Calculated properties

Within r2SCAN+U+rVV10, Tl2WI2Cl4 (C2/m) is found to have a W-site μ_spin magnitude (incl. SOC) of 1.22 μ_B.

Within r2SCAN+rVV10, Na2PuZr2Se6 (C2/m) is found to have a Pu-site μ_spin magnitude (incl. SOC) of 4.70 μ_B and a Zr-site μ_spin magnitude (incl. SOC) of 0.22 μ_B.

HfVMn2 (Fm-3m) was studied in r²SCAN, where its Hf-site μ_spin magnitude (incl. SOC) equals 0.30 μ_B, its V-site μ_spin magnitude (incl. SOC) equals 2.27 μ_B, its Mn-site μ_spin magnitude (incl. SOC) equals 3.07 μ_B and its net spin moment with SOC equals 2.76 μB per formula unit.

ScTaRuIr (F-43m) was studied in r²SCAN, where its Ru-site μ_spin magnitude (incl. SOC) equals 0.46 μ_B, its Ir-site μ_spin magnitude (incl. SOC) equals 0.22 μ_B and its net spin moment with SOC equals 0.55 μB per formula unit.

Within r2SCAN+rVV10, NaCuMnTe3 (P21/m) is found to have a Mn-site μ_spin magnitude (incl. SOC) of 3.85 μ_B and a net spin moment with SOC of 3.37 μB per formula unit.

Cs3PaNp2Se6 (C2/m) was studied in r2SCAN+rVV10, where its Pa-site μ_spin magnitude (incl. SOC) equals 1.11 μ_B and its Np-site μ_spin magnitude (incl. SOC) equals 3.63 μ_B.

Within r²SCAN, Na2PbRhF8 (P2/m) is found to have a Rh-site μ_spin magnitude (incl. SOC) of 0.56 μ_B and a net spin moment with SOC of 0.97 μB per formula unit.

KPuO2(NO3)3 (C2/c) was studied in r²SCAN, where its Pu-site μ_spin magnitude (incl. SOC) equals 1.53 μ_B and its net spin moment with SOC equals 1.91 μB per formula unit.

RaAmO3 (R-3c) was studied in r²SCAN, where its Am-site μ_spin magnitude (incl. SOC) equals 4.41 μ_B.

Ag2MnSb2S6 (C2/m) was studied in r²SCAN, where its Mn-site μ_spin magnitude (incl. SOC) equals 4.24 μ_B.

Ca2RuIrO6 (C2/m) was studied in r²SCAN, where its Ru-site μ_spin magnitude (incl. SOC) equals 1.04 μ_B.

Within r²SCAN, Ba2GaIrO6 (Fm-3m) is found to have an Ir-site μ_spin magnitude (incl. SOC) of 0.65 μ_B and a net spin moment with SOC of 1.64 μB per formula unit.